Calculated properties

V2Te3I4 in P-3m1 | r2SCAN+D4 | cell volume V: 304.6 Å³ | number of formula units Z: 1
WTa2Mo6 in P-31m | r2SCAN meta-GGA | cell volume V (Z = 1): 145.2 Å³ | volume per atom: 16.13 Å³
tetragonal Ag4Cu3 in I4mm | EAM (force field) (remark: doubtful: it relaxed to a cell whose proportions differ from the given one's by over 8%) | cell volume V: 207.7 Å³ | number of formula units Z: 2
monoclinic Mo2WRu3Ni6 in C2/m | DFT (PBEsol) | cell volume V: 295.5 Å³ | number of atoms in the cell: 24
tetragonal BaSrPb2O6 in I-42m | HSE06 hybrid DFT | cell volume V: 301.0 Å³ | number of formula units Z: 2 | volume per atom: 15.05 Å³
orthorhombic ZnInNO in Pmc21 | DFT-LDA | cell volume V: 106.3 Å³ | number of atoms in the cell: 8
orthorhombic Fe2Co3Ni3 in Pmmm | DFT (PBE) | cell volume V (Z = 1): 88.50 Å³
orthorhombic BaAuGaO4 in Pnna | r2SCAN meta-GGA | cell volume V (Z = 4): 417.2 Å³ | volume per atom: 14.90 Å³
orthorhombic Li3VO4 in Pmn21 | r2SCAN meta-GGA | cell volume V (Z = 2): 167.5 Å³
monoclinic LiBC2O6 in C2 | PBE0 | cell volume V (Z = 2): 219.0 Å³
monoclinic BaPt2Sb2 in C2/m | r2SCAN meta-GGA | cell volume V: 487.4 Å³ | number of atoms in the cell: 20
orthorhombic Cu2AlO3 in Pmmn | r2SCAN+U+rVV10 | cell volume V: 128.3 Å³ | number of formula units Z: 2